Computed values

When GaTaZrC (#186) is calculated with GGA-PBEsol (remark: doubtful), the energy relative to the P-3m1 order with 0% unlike pairs is -36.55 meV/atom.
We ran r2SCAN+U shifted to the HSE06 gap on Ce2RbBr6 (#15) and found that its refractive index at long wavelengths is 2.08, its electronic permittivity is 4.31, its refractive index at 589 nm is 1.77, its birefringence at long wavelengths is 0.706, its birefringence at 589 nm is 0.071 and its onset of direct absorption at 1 per μm is 0.95 eV.